Computed values

compound & space group & system & method & remark & result \\
\hline
tetragonal Cu₄CdZnSn₂S₈ & P4̄2m & valence-band holes & r2SCAN+SOC & The undoped crystal's own electrons and holes change the coefficient by 10 μV/K or more up to 10¹⁹ per cm³ at 600 K and up to 10²⁰ at 900 K, and the second set's often at heavier doping and lower temperature too. Those values, of which some even have their sign reversed, hang on the gap, and on giving electrons and holes the same relaxation time. r2SCAN usually makes a gap too narrow. HSE06 gives these bands a gap of 1.13 eV & maximum PF/τ at 300 K 15 ×10¹⁰ W/(m K² s); maximum PF/τ at 600 K 36 ×10¹⁰ W/(m K² s); maximum PF/τ at 900 K 56 ×10¹⁰ W/(m K² s) \\
trigonal BaCoSiO₆ & P312 & on the lattice of BaIrSiO6 & DFT (PBEsol) & - & magnetic moment per atom 0.33 μB/atom \\
tetragonal Y₄Rh₂Co₂BC & I4/mmm & - & r2SCAN meta-GGA & - & magnetic moment per atom 0.21 μB/atom \\
tetragonal zinc cyanamide & I4̄2d & - & PET-OMAD-S (machine-learned potential) & - & formation energy per atom -0.12 eV/atom \\